{"compound": "cobaltic fluoride (CoF3)", "space_group": "P2_1/c", "method": "r2SCAN+U", "conventional cell volume [Å³]": 197.6, "number of atoms in the cell": 16, "volume per atom [Å³]": 12.35}
{"compound": "zirconium titanium iodide (ZrTiI8)", "space_group": "C2", "method": "MACE-MPA-0+D3(BJ) (machine-learned potential)", "volume of the unit cell [Å³]": 769.8, "number of formula units Z": 2}
{"compound": "scandium monosulphide (ScS)", "space_group": "P6_3/mmc", "method": "DFT (r2SCAN)", "unit-cell volume (8 atoms) [Å³]": 142.5}
{"compound": "tin silicide (SnSi3)", "space_group": "Fmm2", "method": "DFT (PBEsol)", "volume of the conventional unit cell [Å³]": 392.5, "number of formula units Z": 4}